| formula | symmetry | case | functional | result |
|---|---|---|---|---|
| C9H14BrN | #4 | - | r2SCAN+rVV10 | electron occupation of the 2p subshell per carbon atom 2.9; DOS-weighted average of E − E_VBM over occupied C 2p states -4.19 eV; electron occupation of the 1s subshell per hydrogen atom 0.6; DOS-weighted average of E − E_VBM over occupied H 1s states -5.26 eV; electron occupation of the 2p subshell per nitrogen atom 3.9; DOS-weighted average of E − E_VBM over occupied N 2p states -7.74 eV |
| ScSiSe3 | R-3 | As on Se's site | r2SCAN+rVV10 with HSE06 band edges | acceptor ionization energy (-/0) 1.06 eV; charge-state transition level (-/0) under the CBM 0.97 eV |